Simulation summary

| Formula | Space group | Method | Remark | Result |
|---|---|---|---|---|
| rhombohedral Li₂CaPbBr₆ | R3, #146 | MACE-MPA-0 (machine-learned potential) | - | unit-cell volume (hexagonal axes, 30 atoms) 890.3 Å³; volume per atom 29.68 Å³ |
| orthorhombic Ag₂HgSI₂ | Cmc2₁, #36 | r²SCAN | - | cell volume 761.8 Å³; number of atoms in the cell 24; volume per atom 31.74 Å³ |
| orthorhombic ScMn₂S₃ | Immm, #71 | PET-OMat-S (machine-learned potential) | - | cell volume (12 atoms) 207.2 Å³; volume per atom 17.27 Å³ |
| orthorhombic Cr₄GaB₄ | Immm, #71 | r²SCAN | - | conventional cell volume (Z = 2) 161.1 Å³ |
| Ta5V | P-3m1 | PBEsol | - | cell volume 101.7 Å³; number of formula units Z 1 |
| trigonal Cd₃Zn₃S₂Te₄ | P3m1, #156 | LDA | - | volume of the conventional unit cell 327.6 Å³; number of atoms in the cell 12 |
| monoclinic Y₂CoAlO₆ | P2₁/m, #11 | PBE | - | unit-cell volume (Z = 2) 209.2 Å³; volume per atom 10.46 Å³ |
| CdMnP | P4/nmm | SOGGA | - | volume of the conventional unit cell (Z = 2) 87.17 Å³ |
| Pt2SSe3 | Pm | PBE+D3(BJ) | - | cell volume 115.1 Å³; number of formula units Z 1; volume per atom 19.18 Å³ |
| hexagonal MgO | P6₃mc, #186 | PBE | - | cell volume V (12 atoms) 147.0 Å³; volume per atom 12.25 Å³ |
| trigonal MgZn₃Se₄ | P3m1, #156 | PET-OMAD-S (machine-learned potential) | - | unit cell volume 186.2 Å³; number of formula units Z 1 |
| Cd2Hg2SeSTe2 | Pm | LDA | - | cell volume 233.9 Å³; number of formula units Z 1 |
| orthorhombic YGa₄N₅ | Immm, #71 | MACE-MPA-0+D3(BJ) (machine-learned potential) | - | unit-cell volume (20 atoms) 212.5 Å³; volume per atom 10.63 Å³ |
| triclinic Ge₂Sb₂Te₅ | P1̄, #2 | PET-MAD-S 1.6 (machine-learned potential) | - | cell volume V (9 atoms) 285.2 Å³ |
| CrGe15Te8Se8 | P1 | r2SCANh | - | unit cell volume (Z = 1) 822.7 Å³; volume per atom 25.71 Å³ |
| tetragonal NaLiSrSiO₄ | I4̄, #82 | MS2 | - | unit cell volume 190.6 Å³; number of formula units Z 2 |
| triclinic Cs₂InBiIBr₅ | P1, #1 | r²SCAN | doubtful | unit cell volume 419.3 Å³; number of formula units Z 1 |
| monoclinic Cd₃HgZn₂TeSe₅ | Cm, #8 | PBEsol | - | volume of the conventional unit cell 651.7 Å³; number of formula units Z 2; volume per atom 27.15 Å³ |
| SnBiSbS4 | I-4m2 | LDA | - | unit cell volume (Z = 2) 342.5 Å³ |
| monoclinic AsInP₂ | Cm, #8 | PET-OMat-S (machine-learned potential) | - | unit cell volume 542.0 Å³; number of formula units Z 6 |
| tetragonal ZrTe | P4/nmm, #129 | r2SCAN+D3(BJ) | - | unit-cell volume (4 atoms) 100.2 Å³ |
| ZnInAlO4 | Cmcm | r²SCAN | - | unit-cell volume 322.3 Å³; number of formula units Z 4 |
| cooperite (PtS) | - | PBEsol | - | unit cell volume 73.13 Å³; number of formula units Z 2 |
| CuVO3 | Cm | SevenNet-l3i5 (machine-learned potential) | - | cell volume 160.3 Å³; number of atoms in the cell 10; volume per atom 16.03 Å³ |